{"compound": "C2HK5N4", "space_group": "P4/ncc", "method": "r²SCAN+rVV10", "K RMS displacement per axis at 298 K [Å]": 0.140, "C RMS displacement per axis at 298 K [Å]": 0.120, "N RMS displacement per axis at 298 K [Å]": 0.146, "H RMS displacement per axis at 298 K [Å]": 0.190}
{"compound": "SnTa2O6", "space_group": "C2/c", "method": "r2SCAN", "Sn RMS displacement per axis at 298 K [Å]": 0.092, "Ta RMS displacement per axis at 298 K [Å]": 0.058, "O RMS displacement per axis at 298 K [Å]": 0.080}
{"compound": "strontium manganese titanium oxide Sr3Mn2TiO9", "space_group": "P-3m1", "method": "r²SCAN+U", "Sr RMS displacement per axis at 298 K [Å]": 0.072, "Mn RMS displacement per axis at 298 K [Å]": 0.049, "Ti RMS displacement per axis at 298 K [Å]": 0.057, "O RMS displacement per axis at 298 K [Å]": 0.081}
{"compound": "wadsleyite-type zinc silicate", "method": "r2SCAN", "Zn RMS displacement per axis at 298 K [Å]": 0.077, "Si RMS displacement per axis at 298 K [Å]": 0.059, "O RMS displacement per axis at 298 K [Å]": 0.073}